## VW2GeSi5 (space group Fmm2)
DFT-r2SCAN results
cell volume: 483.9 Å³
number of formula units Z: 4
volume per atom: 13.44 Å³

## strontium iron nitride SrFe2N3 (space group P21/c)
DFT-r2SCAN results
volume of the conventional unit cell: 359.0 Å³
number of atoms in the cell: 24

## IrCu7 (space group Fm-3m)
vdW-DF-cx results
unit cell volume (Z = 4): 380.1 Å³
volume per atom: 11.88 Å³

## kesterite-type Cu2ZnSnS4
HSEsol results
volume of the unit cell (Z = 2): 311.7 Å³
volume per atom: 19.48 Å³

## lanthanum palladium telluride LaPd6Te2 (space group I4mm)
DFT-PBEsol results
cell volume: 353.7 Å³
number of atoms in the cell: 18

## SnHgSeTe (space group R3m)
optB88-vdW results
volume of the unit cell (hexagonal axes, Z = 3): 350.6 Å³

## TiWCN (space group Amm2)
DFT-r2SCAN results
unit-cell volume: 162.9 Å³
number of formula units Z: 4
volume per atom: 10.18 Å³

## Li2GaBS4 (space group I-4)
DFT-r2SCAN results
conventional cell volume: 278.6 Å³
number of atoms in the cell: 16

## zirconium molybdenum titanium silicide Zr2MoTiSi4 (space group Pm)
DFT-PBEsol results
unit cell volume (8 atoms): 125.7 Å³
volume per atom: 15.71 Å³

## HfSe2 (space group Pca21)
DFT-r2SCAN results
unit cell volume: 273.3 Å³
number of atoms in the cell: 12

## lithium bismuth titanium oxide LiBiTi2O6 (space group P4/mmm)
DFT-PBE results
cell volume V (10 atoms): 117.5 Å³

## Sr3BN3 (space group P63/m)
DFT-r2SCAN results
cell volume V: 240.1 Å³
number of formula units Z: 2